At the r2SCAN level, ordered Hf₀.₅Zr₀.₅Al₃ (space group I4mm) shows an energy above hull (E_hull) of 0.0 meV atom⁻¹, a cohesive energy per atom of 4.68 eV/atom, a DOS(EF) of 0.26 per eV per atom, a γ_bare of 2.44 mJ/(mol K²), a theoretical density of 5.26 g/cm3 and a formation energy E_f calculated with spin–orbit coupling (SOC) of -0.482 eV/atom.
At the r2SCAN level, Al₃CuPt₄Y₂ (space group P-4m2) shows an energy above hull (E_hull) of 53 meV atom⁻¹, a cohesive energy per atom of 5.64 eV/atom, a DOS(EF) of 0.42 per eV per atom, a γ_bare of 9.9 mJ/(mol K²), a theoretical density of 10.22 g/cm3 and a formation energy E_f calculated with spin–orbit coupling (SOC) of -1.064 eV/atom.
According to r2SCAN, CuNiRh (space group P3m1) has an energy above hull (E_hull) of 56 meV atom⁻¹, a cohesive energy per atom of 4.61 eV/atom, a DOS(EF) of 0.65 per eV per atom, a γ_bare of 4.62 mJ/(mol K²) and a theoretical density of 10.23 g/cm3.
At the r2SCAN level, La4MgAg (space group P4/mmm) shows an energy above hull (E_hull) of 12 meV atom⁻¹, a cohesive energy per atom of 3.51 eV/atom, a DOS(EF) of 0.92 per eV per atom, a γ_bare of 13.02 mJ/(mol K²) and a theoretical density of 5.86 g/cm3.
At the r2SCAN level, LaHfCo10 (space group Pmmm) shows an energy above hull (E_hull) of 76 meV atom⁻¹, a cohesive energy per atom of 4.82 eV/atom, a DOS(EF) of 0.77 per eV per atom, a γ_bare of 21.8 mJ/(mol K²), a theoretical density of 9.15 g/cm3 and a formation energy E_f calculated with spin–orbit coupling (SOC) of -0.023 eV/atom.
At the r2SCAN level, C₃Cr₄Ga₃Mo₂ (space group C2/c) shows an energy above hull (E_hull) of 19 meV atom⁻¹, a cohesive energy per atom of 4.82 eV/atom, a DOS(EF) of 0.52 per eV per atom, a γ_bare of 14.6 mJ/(mol K²) and a theoretical density of 7.44 g/cm3.
According to r2SCAN, Al₅Pd₆Sc (space group Cmmm) has an energy above hull (E_hull) of 33 meV atom⁻¹, a cohesive energy per atom of 4.79 eV/atom, a DOS(EF) of 0.34 per eV per atom, a γ_bare of 9.7 mJ/(mol K²) and a theoretical density of 7.65 g/cm3.
According to r2SCAN, SrMg2Ag (space group Cmcm) has an energy above hull (E_hull) of 0.0 meV atom⁻¹, a cohesive energy per atom of 2.22 eV/atom, a DOS(EF) of 0.52 per eV per atom, a γ_bare of 4.88 mJ/(mol K²) and a theoretical density of 3.74 g/cm3.